According to r²SCAN, the (011) surface of Y(SO4)(OH) (space group P21/c) (ending in O (out of SO) over O (out of YO), half a plane of H, Y (out of YO), 2 O, S (out of SO) and 2 O) has a filled surface states above valence top of 0.48 eV, an empty surface states below conduction bottom of 0.21 eV and a tensile surface stress averaged over directions of 0.8 N/m.
At the HSE06 level, MgZr3 (space group I4/mmm) ((001)-plane biaxial strain: +1.5%, cell clamped out of plane) shows a lowest optical phonon at the zone centre (negative if imaginary) of 59.58 cm⁻¹.
According to r2SCAN and r2SCAN+rVV10, Mg2In2S5 (space group P-3m1) has a static dielectric constant of 11.1.
At the r²SCAN level, Cu2InGaS4 (space group I-4) shows a static dielectric constant of 10.5.
At the r2SCAN + SOC level, HfTi2Pd4As4 (space group Pm) (remark: The undoped crystal's own electrons and holes change the coefficient by 10 μV/K or more up to 10²⁰ per cm³ at 300 K, up to 10²¹ at 600 K and up to 10²¹ at 900 K, and the second set's often at heavier doping and lower temperature too. Those values, of which some even have their sign reversed, hang on the overlap, and on giving electrons and holes the same relaxation time. r2SCAN can close a real gap. HSE06 gives these bands no gap) shows a undoped conductivity over relaxation time (third, 300 K) of 7.1 ×10¹⁸ per Ω m s, a undoped conductivity over relaxation time (third, 600 K) of 8.9 ×10¹⁸ per Ω m s and a undoped conductivity over relaxation time (third, 900 K) of 10 ×10¹⁸ per Ω m s.
According to r2SCAN+rVV10, tetragonal Mo3B2 (201)/cubic HfO2 (110) (remark: this method failed a lab check: work of separation) has a work of separation of 2.15 J/m².
At the PBEsol level, Sc6Ir3RuTl2 (space group I4mm) shows a bulk modulus of 103 GPa.
According to r²SCAN, Sc2CoPtC (space group P4/mmm) has an interband ε2 (0.5 eV) of 27, an interband ε2 (0.75 eV) of 18, an interband ε2 (1 eV) of 17, an interband ε2 (1.25 eV) of 23, an interband ε2 (1.5 eV) of 27 and an interband ε2 (2 eV) of 16.
At the rev-vdW-DF2 level, an atomically thin sheet of Zr3S3Se2Te (space group Cm) (layer count 2) shows a cleavage energy of 0.32 J/m2.
At the r2SCAN+D3(BJ) level, Ga2TeS (space group P6_3mc) (at a pressure of 2 GPa) shows a lowest optical phonon at the zone centre (negative if imaginary) of 24.40 cm⁻¹.
At the r²SCAN level, LaIr2Ga3 (space group Cmcm) shows a density of 11.09 g/cm³, an energy above competing phases of 30 meV/atom, a cohesive energy of 5.20 eV/atom and a states at Fermi level of 0.43 per eV per atom.
At the r2SCAN with HSE06 band edges level, Sr on Cs's site in CsBF4 (space group Pnma) (in the growth that favours it most) (remark: further charges may be stable) shows a formation energy with Fermi level at valence band top (charge +1) of -5.70 eV, a formation energy with Fermi level at valence band top (charge 0) of 2.87 eV and a formation energy with Fermi level at valence band top (charge -1) of 13.54 eV.
According to HSE06, O substituting for F in HfTiF6 (space group Fm-3m) (16.7% O) has a net spin moment of the cell of 1 μB and a largest spin moment on one atom of 0.736 μB.
According to a photovoltaic cell's simulation (drift-diffusion, with HSE06's gap and AMSET on r2SCAN's bands), LaGaSe2 (space group Pm) has a cell efficiency under the laser at 405 nm of 13.8 %, a fill factor under the laser at 405 nm of 75 %, a short-circuit current per watt under the laser at 405 nm of 327 mA/W and an open-circuit voltage under the laser at 405 nm of 0.56 V.
At the r²SCAN level, AgGa5Al6 (space group C2/m) shows a unscreened plasma energy of free electrons of 9.22 eV, a least unscreened plasma energy over polarisations of 8.98 eV, a lowest plasmon of 14.71 eV, a plasmonic quality −ε1/ε2 at 633 nm of 2.2, a sunlight absorbed by an opaque piece of 10 % and a daylight through a 10 nm film of 8 %.
At the r²SCAN level, Ti4CoPd3 (space group P4/mmm) shows a site moments (Co) of 1.31 μB.
According to r2SCAN+rVV10, C-Si-H glass (24 at.% Si and 6 at.% H, balance C, ρ = 2.014 g/cm³) (remark: a learned potential made the glass) has a Cahill-Pohl minimum thermal conductivity at 300 K of 1.5 W/(m K), a Cahill-Pohl minimum thermal conductivity at high temperature of 2.1 W/(m K), a longitudinal speed of sound of 9.41 km/s and a transverse speed of sound of 5.53 km/s.
At the r²SCAN level, Ag6HfF12 (space group R-3) shows a shear modulus of 9.8 GPa, a Young's modulus of 27.9 GPa, a Poisson ratio of 0.42, a density of 6.03 g/cm³, a hydrostatic bulk modulus of 59.6 GPa and a universal anisotropy index of 0.27.
At the r²SCAN level, La2Pt6SnB (space group R-3m) shows a width of hyperbolic range of 0.00 eV and a mean interband ε2 from 800 to 2500 nm of 30.
At the r²SCAN level, Hf4BN3 (space group Pm-3m) shows a resistivity rise at 300 K of 0.43 % per K, a resistivity at 77 K of 2.7 μΩ cm, a resistivity of 8nm wire along best of three axes at 300 K of 32 μΩ cm, a current weighted mean free path at 300 K of 6.9 nm, a Drude lifetime at 300 K of 7.1 fs and an electronic thermal conductivity by Wiedemann Franz at 300 K of 35 W/(m K).
At the r²SCAN level, Y3ReO7 (space group C222_1) shows a highest phonon frequency of 812 cm-1, a highest longitudinal phonon frequency at gamma of 812 cm-1, a mean phonon frequency of 337 cm-1, a Debye temperature of the mean phonon frequency of 647 K, a widest phonon gap of 33 cm-1 and a zero point energy of 62.7 meV/atom.
At the r2SCAN with HSE06 band edges level, a vacant O site (Va_O) in AlSnSbO6 (space group P-31c) (in the growth environment that most promotes this defect) (remark: further charges may be stable) shows a formation energy with Fermi level in mid gap of 1.22 eV.
According to r²SCAN, Rb2C2O4 (space group Pbam) has a mean electron effective mass of 1.70 m_e.
At the HSE06 level, hexagonal perovskite BaNiO3 shows a computed band gap of 3.25 eV.